Within HSE06, Ba3Ho2O6 (R-3c) is found to have a volumetric mass density of 7.15 g/cc and a formation energy ΔE$_{cp}$ relative to the most competing phases of 20 meV per atom. ThTe2Br2 (C2/m) was studied in r2SCAN+rVV10, where its volumetric mass density equals 6.10 g/cc, its formation energy ΔE$_{cp}$ relative to the most competing phases equals 14 meV per atom and its cohesion energy equals 4.30 eV per atom. orthorhombic RbCdSbTe$_3$ (Cmc2$_1$) was studied in r2SCAN+rVV10, where its volumetric mass density equals 5.55 g/cc, its formation energy ΔE$_{cp}$ relative to the most competing phases equals -6 meV per atom and its cohesion energy equals 2.67 eV per atom. Within r2SCAN+rVV10, Pb(OH)2·H2O (P21) is found to have a volumetric mass density of 5.31 g/cc and a cohesion energy of 3.73 eV per atom. orthorhombic LiCa$_2$AsO (Ima2) was studied in r²SCAN, where its volumetric mass density equals 3.24 g/cc, its formation energy ΔE$_{cp}$ relative to the most competing phases equals 136 meV per atom and its cohesion energy equals 4.18 eV per atom. Within r2SCAN+rVV10, monoclinic BaCa$_2$Br$_6$ (C2/c) is found to have a volumetric mass density of 3.80 g/cc and a cohesion energy of 4.08 eV per atom. orthorhombic YInSc$_4$N$_6$ (Cmmm) was studied in LDA, where its volumetric mass density equals 5.517 g/cc, its average nearest-neighbor distance equals 2.198 Å, its lattice constant a equals 4.545 Å, its b lattice parameter equals 13.63 Å, its c-axis lattice parameter equals 4.545 Å and its average distance between Y and its 6 nearest neighbours equals 2.294 Å. rhombohedral Li$_2$BiSeBr$_3$ (R3m) was studied in r2SCAN+D4, where its volumetric mass density equals 4.57 g/cc and its formation energy ΔE$_{cp}$ relative to the most competing phases equals 30 meV per atom. Within r²SCAN, trigonal NaCaSbF$_6$ (P3) is found to have a volumetric mass density of 4.29 g/cc and a cohesion energy of 4.39 eV per atom. cubic Ba$_2$Ir (Fm-3m) was studied in PBE, where its volumetric mass density equals 7.36 g/cc, its formation energy ΔE$_{cp}$ relative to the most competing phases equals -63 meV per atom, its cohesion energy equals 3.83 eV per atom and its electronic density of states at the Fermi level N(E$_F$) equals 0.84 per eV per atom. Within r2SCAN+U, KCoF4 (Cmc21) is found to have a volumetric mass density of 3.35 g/cc and a formation energy ΔE$_{cp}$ relative to the most competing phases of 31 meV per atom. Within r2SCAN+U, cubic LaHg$_2$MoF$_6$ (Fm-3m) is found to have a volumetric mass density of 6.96 g/cc and a formation energy ΔE$_{cp}$ relative to the most competing phases of 170 meV per atom. Within PBEsol, Rb3AgCl4 (Pm-3m) is found to have a volumetric mass density of 3.392 g/cc, an average nearest-neighbor distance of 3.140 Å, a lattice constant a of 6.281 Å, an average distance between Rb and its 6 nearest neighbours of 3.140 Å and an average distance between Ag and its 6 nearest neighbours of 3.140 Å. ScTiNbB6 (P-6m2) was studied in r²SCAN, where its volumetric mass density equals 5.05 g/cc, its cohesion energy equals 6.80 eV per atom and its electronic density of states at the Fermi level N(E$_F$) equals 0.11 per eV per atom. Ba5CaO6 (P-3m1) was studied in r²SCAN, where its volumetric mass density equals 5.71 g/cc and its cohesion energy equals 5.22 eV per atom. tetragonal AgZnAsS$_4$ (I-4) was studied in r²SCAN, where its volumetric mass density equals 3.86 g/cc, its formation energy ΔE$_{cp}$ relative to the most competing phases equals 52 meV per atom and its cohesion energy equals 3.05 eV per atom.